With r2SCAN with spin–orbit coupling, we obtain for Ag₂KPSe₄ (space group I4̄2m, #121) a r2SCAN band gap with spin-orbit coupling of 0.68 eV.
With HSE06 with spin–orbit coupling, we obtain for free holes in Cr₄BiAgO₁₄ (space group I4, #79) (remark: The holes are so heavy that they may hop rather than move in bands, which the calculation assumes) a thermoelectric power (TEP) at 300 K with doping of 1e+18 per cubic centimetre of 765 μV K⁻¹, a thermoelectric power (TEP) at 300 K with doping of 1e+19 per cubic centimetre of 567 μV K⁻¹, a thermoelectric power (TEP) at 300 K with doping of 1e+20 per cubic centimetre of 367 μV K⁻¹ and a thermoelectric power (TEP) at 300 K with doping of 1e+21 per cubic centimetre of 159 μV K⁻¹.
Calculations on Np₂MgK₂S₆ (space group C2/m, #12) with r2SCAN+rVV10 yield a K-site Vzz of -1.83 ×10²¹ V/m², a η of the EFG at K of 0.09, a size of the K NMR quadrupolar coupling CQ of 2.66 MHz, a highest pure quadrupole resonance frequency of potassium of 1.33 MHz, a Mg-site Vzz of -0.50 ×10²¹ V/m² and a η of the EFG at Mg of 0.39.
With DFT-r2SCAN, we obtain for SnIn₈Ag₂ (space group P1̄, #2) a ρλ along the worst axis of 16.8 ×10⁻¹⁶ Ω m².